Computed values

Within r2SCAN meta-GGA, Ga2MgRh (P21/c) is found to have a modulus of rigidity of 52.9 GPa, a Young's modulus of elasticity of 136 GPa, a Poisson's ratio σ of 0.28, a volumetric mass density of 6.81 g/cm^3, a bulk modulus −V(∂P/∂V) of 104 GPa and a universal anisotropy index (5G_V/G_R + K_V/K_R − 6) of 0.28.
Bi3GdO6 (Cm) was studied in r2SCAN+rVV10 (remark: the magnetic order is undecided), where its largest atom-resolved magnetic moment equals 6.86 μB, its magnetisation μ_0M equals 0.00 T and its energy by which FM order is favored over the best competing order equals 0.0 meV per magnetic atom.
Within r2SCAN+rVV10, Mg3PON3 (Pmn21) is found to have an atomic volume of 11.1 Å3/atom.
Within r2SCAN meta-GGA, BaRhAgSn2 (I-4m2) is found to have an absorption cross section per unit volume of a small sphere in water from 400 to 700 nm of 21 μm²/μm³ and an absorption cross section per unit volume of a small sphere in water from 700 to 1350 nm of 11 μm²/μm³.
Within r2SCAN+U, CuFeMnO4 (P4122) is found to have an E_hull of 43 meV/atom and a volumetric mass density of 5.41 g/cm^3.
La2OSe2 (P21/c) was studied in r2SCAN meta-GGA, where its electron effective mass m* equals 2.50 mₑ.
Cu4VZn5 (P4/mmm) was studied in r2SCAN meta-GGA, where its elastic stiffness C11 equals 200 GPa, its elastic stiffness C12 equals 68.1 GPa, its elastic stiffness C13 equals 122 GPa, its elastic stiffness C33 equals 152 GPa, its elastic stiffness C44 equals 99.9 GPa and its elastic stiffness C66 equals 36.2 GPa.
Within r2SCAN meta-GGA, LaZrTiIr2 (I-4m2) is found to have an ε″ (interband, 0.5 eV) of 52, an ε″ (interband, 0.75 eV) of 28, an ε″ (interband, 1 eV) of 23, an ε″ (interband, 1.25 eV) of 23, an ε″ (interband, 1.5 eV) of 27 and an ε″ (interband, 2 eV) of 18.